{"formula": "SrSbAsO6", "sg": "No. 162", "xc": "G0W0+BSE", "binding energy of the first direct exciton [eV]": 0.797, "index of refraction n at a wavelength of 589 nm accounting for electron-hole attraction": 1.875}